First-principles data

formula & symmetry & theory & result \\
\hline
LaNb$_{2}$Ru$_{3}$ & P4/mmm, no. 123 & HSE06 & unit cell volume (6 atoms) 106.8 Å³; volume per atom 17.80 Å³ \\
BaMgMnF7 & P21/c & r2SCAN+U & unit cell volume 522.4 Å³; number of atoms in the cell 40; volume per atom 13.06 Å³ \\